First-principles data

| crystal | symmetry | method | result |
|---|---|---|---|
| Tb3Fe5O12 | Ia-3d | AM05 | conventional cell volume (Z = 8) 1853 Å³ |
| titanium orthosilicate | P2, #3 | SevenNet-0 (machine-learned potential) | unit cell volume 305.2 Å³; number of atoms in the cell 18 |
| Al3Au2Y2 | C2/m, #12 | r²SCAN | cell volume V (14 atoms) 281.3 Å³; volume per atom 20.09 Å³ |
| Hg2Ga2Se3Te | P3m1 | LDA | unit cell volume 196.7 Å³; number of formula units Z 1 |
| Ni6HfSi4 | R-3m, #166 | GGA-PBEsol | conventional cell volume (hexagonal axes) 385.8 Å³; number of atoms in the cell 33 |
| Sr2HfGeO6 | Fm-3m | r²SCAN | unit cell volume 492.7 Å³; number of atoms in the cell 40 |
| Al7Rh | P4/mmm, #123 | TPSS | cell volume 122.2 Å³; number of formula units Z 1 |
| RuV2Ti | F-43m, #216 | LAK | unit cell volume 230.9 Å³; number of formula units Z 4 |